Crystal	Space group	Method	Result
monoclinic InAl₂P₃ (indium aluminum phosphide)	No. 9	r2SCAN	minimum aluminum–phosphorus bond distance d_min 2.36 angstrom; minimum indium–phosphorus bond distance d_min 2.53 angstrom
HfTiMnIr	F-43m	r2SCAN	minimum hafnium–iridium bond distance d_min 2.71 angstrom; minimum hafnium–manganese bond distance d_min 2.71 angstrom; minimum titanium–manganese bond distance d_min 2.71 angstrom